Computed values

| Compound | Space group | Theory | Result |
|---|---|---|---|
| SrAuScSe₃ | No. 63 | r2SCAN | energy above hull 109 meV/atom; cohesive energy 4.34 eV/atom; density 6.52 g/cm³; formation energy with spin-orbit coupling -1.536 eV/atom |
| Cs₄PoO₄ | No. 2 | r2SCAN+rVV10 | energy above hull 0.0 meV/atom; cohesive energy 3.33 eV/atom; density 5.73 g/cm³; formation energy with spin-orbit coupling -1.383 eV/atom |
| RbNbS6 | Cc | r2SCAN+rVV10 | energy above hull 0.0 meV/atom; cohesive energy 4.10 eV/atom; density 3.07 g/cm³ |
| Rb₂RhF₆ | No. 164 | r2SCAN | energy above hull 0.0 meV/atom; cohesive energy 3.82 eV/atom; density 4.45 g/cm³ |
| CuZn₂AsO₆ | No. 15 | r2SCAN | energy above hull 49 meV/atom; cohesive energy 3.95 eV/atom; density 5.81 g/cm³ |
| C6H16N2O6P2Pb | C2/c | r2SCAN+rVV10 | energy above hull 126 meV/atom; cohesive energy 4.35 eV/atom; density 2.68 g/cm³; formation energy with spin-orbit coupling -0.685 eV/atom |
| CuAsF5 | C2/c | r2SCAN+U+rVV10 | energy above hull 61 meV/atom; density 4.29 g/cm³ |
| BaZnCr₂O₈ | No. 148 | r2SCAN | energy above hull 29 meV/atom; cohesive energy 4.92 eV/atom; density 4.51 g/cm³ |